Simulation summary

CaTe4Y2 (C2/m); r2SCAN+rVV10; bulk modulus 32 GPa
HfMn4Ni15 (P4/mmm); r²SCAN; bulk modulus 191 GPa